Calculated properties

Crystal	Space group	Method	Frequency of the highest optical mode at Γ calculated with the HSE06 hybrid functional, neglecting LO–TO splitting [cm-1]	HSE06 Raman efficiency of the most intense line above 50 cm⁻¹ [10⁻⁹ per cm and steradian]	HSE06 Raman efficiency summed over all non-longitudinal modes above 50 cm⁻¹ [10⁻⁹ per cm and steradian]	Integrated intensity of the strongest Raman mode normalized to the total spectral area, calculated with HSE06 [%]
RbZnScTe3	Cmcm	HSE06 hybrid DFT	240	749.5	1741.1	43